Simulation summary

r²SCAN predicts that BaIrZn3 in Pm-3m has a wavelength at the reflectance minimum of 710 nm and a reflectivity at the dip of 17 %.
r²SCAN predicts that Sc2NiPtGa4 in Amm2 has a V_zz at the Ni nucleus of 2.59 ×10²¹ V/m², a Ni quadrupolar asymmetry parameter η_Q of 0.42, a magnitude of C_Q(Ni) of 10.1 MHz and a position of the highest-frequency peak in the nickel NQR spectrum of 5.21 MHz.